Formula; Symmetry; Case; Method; Remark; Result
Na₄CeO₄; C2/m, no. 12; -; HSE06; -; "theoretical direct band gap 3.83 eV; theoretical SOC-corrected band gap 3.76 eV"
HgIn4As4Se; R3m; -; r²SCAN+rVV10; -; "centroid of the Hg-projected phonon DOS 58 1/cm; centroid of the In-projected phonon DOS 122 1/cm; centroid of the As-projected phonon DOS 172 1/cm; centroid of the Se-projected phonon DOS 141 1/cm"
layered perovskite Sr₂IrO₄; -; dilute Sb solute; r2SCAN; "it replaces Ir; with a chemical potential of -0.06 eV for the replaced atom"; E_sol relative to the pure solute element -2.63 eV
Ba₂Sc₂Bi₂As; I4/mmm, no. 139; -; r²SCAN+rVV10; -; "interband ε2 at 3 eV 11; interband ε2 at 5 eV 5.8"